* Rh2Lu Laves phase: PET-MAD (a learned potential that was trained on r²SCAN), at its own relaxed structure and not DFT's ΔE_f -0.77 eV/atom
* Pb2HgZnS4 [P3m1]: LDA ΔE_f -0.42 eV/atom
* double perovskite barium indium niobate: Boltzmann equation in r²SCAN fractional contribution of intermode tunnelling to κ_ph at T = 300 K from the phonon Boltzmann equation in r2SCAN 7.21 %, κ_L,max/κ_L,min at 300 K (r2SCAN, BTE) 1.00, r2SCAN phonon thermal conductivity κ_ph in the direction of poorest heat conduction at 300 K 5.65 W/m·K, mean phonon Γ/ω at 300 K (r2SCAN BTE) 2.47 %, average κ_L at 300 K (BTE, r2SCAN) 5.65 W/m·K
* C15 HfMo2(100) on a tetragonal Cu2HgGeS4(001) substrate: r²SCAN+rVV10 (remark: this method failed a lab check: work of separation) interfacial work of separation 3.91 J/m²
* Ce2Tl3RbS6 [C2/m, No. 12]: r²SCAN r2SCAN-calculated gap in the absence of spin-orbit effects 0.49 eV
* Al2CuAgS4 [I-42m, No. 121]: mTASK directionally averaged hole effective mass (harmonic mean) 0.946 m₀
* In3PAsBi [Imm2, No. 44]: GGA-PBEsol softest optical mode frequency at q = 0 (negative if unstable) 27.04 cm⁻¹, directionally averaged lattice thermal conductivity κ_L at 300 K 3.767 W/m·K, mean κ_lat of the monoisotopic crystal at T = 300 K 3.769 W/m·K
* stannite SnBeCu2S4: r²SCAN α_e 0.184, electron polaron binding energy 7.6 meV, electron effective mass including polaronic renormalisation 0.18 m₀, α_h 0.354, E_bind of the hole polaron 15 meV, hole effective mass including the polaron correction 0.72 m₀
* Ga2Rh2Sr3 [Pbcm, No. 57]: r²SCAN intraband plasma frequency 1.78 eV, square root of the mean-square Fermi velocity 2.67 ×10⁵ m/s, λ × ρ_0 45.0 ×10⁻¹⁶ Ω m², lowest free-carrier plasma energy 1.54 eV, plasma frequency along the direction where it is highest 2.00 eV, best-axis ρλ 35.7 ×10⁻¹⁶ Ω m²
* CuAsS4 [C2/m]: rev-vdW-DF2 ΔE_f -0.03 eV/atom
* Tl2SiTe3 [P2_1/c, No. 14], temperature: 600, bands: hse06, carriers: electrons, doping: 19: strained cells' levels (r²SCAN, without spin-orbit coupling) deformation potential constant E_1 for electrons 0.4 eV
* ordered AlSb0.5As0.5 [I-42d, No. 122], holes: HSE06+SOC thermopower at 300 K for a doping level of 1e+18 cm⁻³ 455 μV/K, thermopower at 300 K for a doping level of 1e+19 cm⁻³ 268 μV/K, thermopower at 300 K for a doping level of 1e+20 cm⁻³ 115 μV/K, thermopower at 300 K for a doping level of 1e+21 cm⁻³ 40 μV/K